Calculated properties

Ca2ZrMoO6 in P21/c, No. 14 by HSE06 => max abs(m) in Mo atomic spheres 1.08 μB
MgNiIn4 in Cmcm, No. 63 by r2SCAN+rVV10 => elastic shear modulus 23 GPa, modulus of elasticity 62 GPa
RbK3(TeO3)2 in P-3 by r2SCAN => cell volume per atom 21.1 Å^3/atom
Cs2SnP2 in Ibam by r2SCAN+rVV10 => centroid of the occupied P 3p PDOS (E_VBM = 0) -1.57 eV
6H SiC(10-10) on Fm-3m PbS(100) by r2SCAN+rVV10 => minimum distance across the interface d_min 1.83 angstrom
amorphous Si48Sr29Ta23 oxynitride with 32% N by r2SCAN (remark: a learned potential made the glass) => form. energy -2.409 eV per atom
MnUO4 in Imma, at 600 K by r2SCAN+U => median phonon mean free path for heat conduction 7.1 nm, median heat-carrier speed 2.6 km/s, median lifetime of heat-carrying phonons 2.7 ps
NiTe4O12 in P1, No. 1 by r2SCAN+U => elastic constant C11 191 GPa, elastic constant C12 90.5 GPa, elastic constant C13 24.8 GPa, elastic constant C22 220 GPa, elastic constant C23 31.4 GPa, elastic constant C33 261 GPa
Pb0.75Cr0.25S in Fm-3m, No. 225, random mixed crystal by r2SCAN+rVV10 => cell volume per atom 24.1 Å^3/atom
ordered CdSe0.75S0.25 in Pmn21, No. 31, (1 2 0) slab by r2SCAN => surface energy 0.35 J m-2
RbTl2PuF6 in P21/c, No. 14 by r2SCAN+U => m(Pu) 4.38 μB
Sc2InAlN4 in R-3m, No. 166, -0.75% biaxial strain in the (0001) plane by PET-OMAD-S (machine-learned potential) => directionally averaged lattice thermal conductivity κL at 300 K 10.07 W/mK, phonon thermal conductivity perpendicular to the c-axis at 300 K 12.12 W/mK, κL along the c axis at 300 K 5.968 W/mK, Tr(κL)/3 at 300 K with zero isotopic mass variance 10.08 W/mK
RhCuZn6 in Pmm2 by HSE12s => DOS within ~0.4 eV of EF 0.242 states/eV per atom
NdMgSn in I4/mmm, No. 139 by r2SCAN => cell volume per atom 27.4 Å^3/atom
LaRhTeO6 in P-31c, No. 163, electron transport by r2SCAN + spin-orbit coupling => absolute Seebeck coefficient S(T = 300 K) at doping level N = 1e+18 cm⁻³ -750 uV/K, absolute Seebeck coefficient S(T = 300 K) at doping level N = 1e+19 cm⁻³ -552 uV/K, absolute Seebeck coefficient S(T = 300 K) at doping level N = 1e+20 cm⁻³ -353 uV/K, absolute Seebeck coefficient S(T = 300 K) at doping level N = 1e+21 cm⁻³ -153 uV/K
GdSi in Pnma, No. 62 by r2SCAN => average QTAIM atomic volume of Gd 19.6 Å3, average QTAIM atomic volume of Si 25.1 Å3
SrAgIn2Sn in I4mm, No. 107 by HSE06 => cell volume per atom 27.3 Å^3/atom
YIrP2 in I-4m2, No. 119 by PET-OMat-S (machine-learned potential) => bulk modulus B 131 GPa
KBa2RhH8 in P-3m1 by r2SCAN => formation energy from the elements -0.52 eV per atom
ZnBe4Se5 in R3m, No. 160 by r2SCAN => elastic shear modulus 48 GPa, modulus of elasticity 119 GPa
η-carbide-type Ti4Ni2O by r2SCAN => bare intraband plasma frequency ħω_p 1.80 eV, lowest plasmon energy 14.70 eV, percentage of solar radiation absorbed by an opaque slab 46 %, luminous transmittance T_lum for a 10 nm thin film 21 %, ⟨ε2^inter⟩ (800–2500 nm) 35
ScAlO3(100) [Pnma]/AlInP2(100) [P-4m2] [zincblende (110)] interface by r2SCAN+rVV10 => work of separation 1.23 J m-2, minimum distance across the interface d_min 1.75 angstrom, interface dipole potential step ΔV -0.692 eV
Na6AlF12 in R-3, No. 148 by r2SCAN => distance to the convex hull 32 meV per atom, cohesive energy per atom 3.78 eV per atom, mass density 2.71 g/cm^3
CaEuV2O8 in I-4m2, No. 119 by r2SCAN => Js 0.35 T, P(EF) 100 %